Calculated properties

Task: estimate the DFT (LDA) result for TiBeCdSe4 (#82).
Answer: unit-cell volume (14 atoms) 327.2 Å³ and volume per atom 23.37 Å³

Q: What does r2SCAN-L give for Na2GeMoN4 (I-4)?
A: The unit-cell volume is 226.2 Å³, the number of formula units Z is 2 and the volume per atom is 14.13 Å³.

Q: What does PW91 give for Cs2SrSiO4 (P-3m1)?
A: The unit-cell volume is 143.9 Å³ and the number of formula units Z is 1.

Task: estimate the PET-OMat-S (machine-learned potential) result for VO2 (#14).
Answer: unit-cell volume (12 atoms) 116.3 Å³

Task: estimate the DFT (r2SCAN) result for BeRuDyB (#19).
Answer: unit-cell volume (Z = 4) 212.2 Å³ and volume per atom 13.26 Å³

Q: What does DFT-PBE give for Hf2SrBaO6 (#121)?
A: The unit-cell volume is 287.8 Å³ and the number of formula units Z is 2.

Q: What does r2SCANh give for Ag3CuS2 (C2/m)?
A: The unit-cell volume (12 atoms) is 241.0 Å³.

Task: estimate the r2SCAN+D3(BJ)+SOC result for ZrLaN2 (#166).
Answer: unit-cell volume (hexagonal axes, Z = 3) 173.5 Å³